With r2SCAN, we obtain for KBeF3 (space group No. 19) a C_V at 50 K of 26.5 J/(mol K), a C_V at 100 K of 53.0 J/(mol K), a C_V at 200 K of 81.0 J/(mol K), a C_V at 298 K of 96.0 J/(mol K), a C_V at 600 K of 114.5 J/(mol K) and a C_V at 1000 K of 120.5 J/(mol K).

Calculations on Fe4Ni3 (space group No. 191) with r2SCAN yield an E_hull of 87 meV/atom, a cohesive energy of the solid of 4.67 eV per atom, a DOS at the Fermi level of 0.48 per eV per atom, a γ_bare of 7.91 mJ/(mol K²) and a D_calc of 8.19 g/cm³.

Calculations on amorphous Mo64Nb36 with r2SCAN (remark: a learned potential made the glass) yield a DOS at the Fermi level of 0.87 per eV per atom and an unrenormalised electronic heat capacity coefficient of 2.4 ×10⁻⁴ k_B/K per atom.

Calculations on Sr4AlTaO8 (space group Cmmm) with r2SCAN yield a C_V at 50 K of 49 J/(mol K), a C_V at 100 K of 132 J/(mol K), a C_V at 200 K of 232 J/(mol K), a C_V at 298 K of 281 J/(mol K), a C_V at 600 K of 328 J/(mol K) and a C_V at 1000 K of 342 J/(mol K).

With r2SCAN, we obtain for SrLa2Ni2 (space group No. 127) an E_hull of 158 meV/atom, a cohesive energy of the solid of 3.85 eV per atom, a DOS at the Fermi level of 0.95 per eV per atom, a γ_bare of 11.15 mJ/(mol K²) and a D_calc of 6.04 g/cm³.

Calculations on Ta3GaC2 (space group P63/mmc) with r2SCAN yield an E_hull of 0.0 meV/atom, a cohesive energy of the solid of 7.63 eV per atom, a DOS at the Fermi level of 0.08 per eV per atom, a γ_bare of 1.14 mJ/(mol K²), a D_calc of 13.44 g/cm³ and a heat of formation with spin-orbit effects included of -0.637 eV per atom.

Calculations on Sc4FeIr (space group No. 123) with PBEsol+DMFT yield a Sommerfeld constant of 11.094 mJ/(mol K²).

Calculations on PuTe2Se (space group Cmcm) with r2SCAN+rVV10 yield an E_hull of 0.0 meV/atom, a cohesive energy of the solid of 4.00 eV per atom, a DOS at the Fermi level of 0.28 per eV per atom, a γ_bare of 2.64 mJ/(mol K²), a D_calc of 8.48 g/cm³ and a heat of formation with spin-orbit effects included of -1.115 eV per atom.

With r2SCAN, we obtain for Gd2Hf2O5S2 (space group No. 139) a C_V at 50 K of 48 J/(mol K), a C_V at 100 K of 120 J/(mol K), a C_V at 200 K of 195 J/(mol K), a C_V at 298 K of 228 J/(mol K), a C_V at 600 K of 260 J/(mol K) and a C_V at 1000 K of 268 J/(mol K).

Calculations on RuRhCo (space group Pmm2) with PBEsol+DMFT yield a Sommerfeld constant of 18.177 mJ/(mol K²).

With r2SCAN, we obtain for Mg2RhAg (space group No. 123) an E_hull of 0.0 meV/atom, a cohesive energy of the solid of 3.32 eV per atom, a DOS at the Fermi level of 0.30 per eV per atom, a γ_bare of 2.88 mJ/(mol K²) and a D_calc of 6.61 g/cm³.

Calculations on LiAmTiO4 (space group No. 129) with r2SCAN yield an E_hull of 55 meV/atom, a cohesive energy of the solid of 5.94 eV per atom, a DOS at the Fermi level of 0.14 per eV per atom, a γ_bare of 2.24 mJ/(mol K²), a D_calc of 7.23 g/cm³ and a heat of formation with spin-orbit effects included of -3.113 eV per atom.

Calculations on ScRhSi (space group No. 189) with r2SCAN yield an E_hull of 35 meV/atom, a cohesive energy of the solid of 5.85 eV per atom, a DOS at the Fermi level of 0.30 per eV per atom, a γ_bare of 2.10 mJ/(mol K²) and a D_calc of 6.21 g/cm³.

Calculations on VSnS2Se2 (space group No. 164) ((0001) biaxial strain, ε = +1%) with PBEsol+DMFT yield a Sommerfeld constant of 30.318 mJ/(mol K²).

Calculations on IrCd2 (space group No. 225) with PET-OMAD-S (machine-learned potential) yield a frequency of the lowest Γ-point optical mode (negative values denote imaginary frequencies) of 136.1 cm-1, an orientation-averaged linear thermal expansion coefficient α_L(300 K) of 7.394 ×10⁻⁶ K⁻¹, a mode-averaged Grüneisen parameter at T = 300 K of 1.286, a C_p at 300 K of 73.41 J/(mol K) and a S_298.15 of 130.41 J/(mol K).

Calculations on WCo2Ni (space group P4/mmm) with PBEsol+DMFT yield a Sommerfeld constant of 2.724 mJ/(mol K²).

With r2SCAN, harmonic, we obtain for TlBaMg3V3O12 (space group No. 15) an edge wavenumber ratio ν_high/ν_low for the first gap in the r2SCAN lattice vibration spectrum (1 in the absence of a gap) of 1.09, a zero-point energy (ZPE) calculated with r2SCAN of 68.6 meV/atom and an entropy of lattice vibrations at 298 K at the r2SCAN level of 422 J/(mol K).

With r2SCAN, we obtain for Cu3Sn:Sb (4 Sb_Sn per 10 Sn sites) a reaction volume change ΔV/V_0 (elements → compound) of -10.4 %, an enthalpy of formation of 0.0374 eV/atom and an energy with respect to the most stable combination of other phases of 0.053 eV/atom.

Calculations on Ca10(AsO4)6Se (space group No. 147) with r2SCAN yield a vib. entropy (50 K) of 66 J/(mol K), a vib. entropy (100 K) of 242 J/(mol K), a vib. entropy (200 K) of 594 J/(mol K), a vib. entropy (298 K) of 877 J/(mol K), a vib. entropy (600 K) of 1484 J/(mol K) and a vib. entropy (1000 K) of 1976 J/(mol K).

Calculations on Li4P2O7 (space group No. 2) with r2SCAN yield a vib. entropy (50 K) of 9 J/(mol K), a vib. entropy (100 K) of 38 J/(mol K), a vib. entropy (200 K) of 113 J/(mol K), a vib. entropy (298 K) of 185 J/(mol K), a vib. entropy (600 K) of 358 J/(mol K) and a vib. entropy (1000 K) of 508 J/(mol K).

With r2SCAN, we obtain for Sr2CaZn3 (space group No. 123) an E_hull of 47 meV/atom, a cohesive energy of the solid of 1.86 eV per atom, a DOS at the Fermi level of 0.69 per eV per atom, a γ_bare of 9.72 mJ/(mol K²) and a D_calc of 4.12 g/cm³.

With r2SCAN, we obtain for SrLaIn2 (space group No. 11) an E_hull of 7 meV/atom, a cohesive energy of the solid of 3.24 eV per atom, a DOS at the Fermi level of 0.49 per eV per atom, a γ_bare of 4.60 mJ/(mol K²) and a D_calc of 5.45 g/cm³.

Calculations on Ni70B30 metallic glass with r2SCAN (remark: a learned potential made the glass) yield a phonon entropy at 300 K of 2.83 k_B per atom and a zero-point energy of 54.1 meV/atom.

Calculations on Ca2Pd3AgSb4 (space group No. 115) with r2SCAN yield an E_hull of 53 meV/atom, a cohesive energy of the solid of 3.62 eV per atom, a DOS at the Fermi level of 0.31 per eV per atom, a γ_bare of 7.3 mJ/(mol K²), a D_calc of 7.15 g/cm³ and a heat of formation with spin-orbit effects included of -0.660 eV per atom.

With r2SCAN, we obtain for Sc2Mg2Ti (space group No. 139) an E_hull of 14 meV/atom, a cohesive energy of the solid of 3.25 eV per atom, a DOS at the Fermi level of 0.47 per eV per atom, a γ_bare of 5.50 mJ/(mol K²) and a D_calc of 2.77 g/cm³.

Calculations on Sr2CuO2Cl (space group No. 166) with PBEsol yield a frequency of the lowest Γ-point optical mode (negative values denote imaginary frequencies) of 58.12 cm-1, an average ε_∞ of 3.738, an orientation-averaged linear thermal expansion coefficient α_L(300 K) of 11.71 ×10⁻⁶ K⁻¹, a mode-averaged Grüneisen parameter at T = 300 K of 1.117, a C_p at 300 K of 132.84 J/(mol K) and a S_298.15 of 184.08 J/(mol K).

With r2SCAN, harmonic, at constant volume, we obtain for Co3Al2B2 (space group No. 65) a constant-volume heat capacity at 298 K (r2SCAN, harmonic approximation) of 136.5 J/(mol K).

Calculations on PtNi2 (space group No. 164) with PBEsol+DMFT yield a Sommerfeld constant of 39.06 mJ/(mol K²).

With r2SCAN+rVV10, harmonic, we obtain for YCd2AsSe2 (space group No. 164) an edge wavenumber ratio ν_high/ν_low for the first gap in the r2SCAN lattice vibration spectrum (1 in the absence of a gap) of 1, a zero-point energy (ZPE) calculated with r2SCAN of 22.5 meV/atom and an entropy of lattice vibrations at 298 K at the r2SCAN level of 253.2 J/(mol K).

With r2SCAN, we obtain for MgZrIr2 (space group P4/mmm) an E_hull of 38 meV/atom, a cohesive energy of the solid of 6.21 eV per atom, a DOS at the Fermi level of 0.17 per eV per atom, a γ_bare of 1.60 mJ/(mol K²), a D_calc of 12.78 g/cm³ and a heat of formation with spin-orbit effects included of -0.779 eV per atom.

With r2SCAN, we obtain for V5GaSi2 (space group I4/mcm) an E_hull of 14 meV/atom, a cohesive energy of the solid of 4.94 eV per atom, a DOS at the Fermi level of 0.76 per eV per atom, a γ_bare of 14.24 mJ/(mol K²) and a D_calc of 5.94 g/cm³.

Calculations on Ni3Pd3InSn (space group No. 6) with PBEsol+DMFT yield a Sommerfeld constant of 14.176 mJ/(mol K²).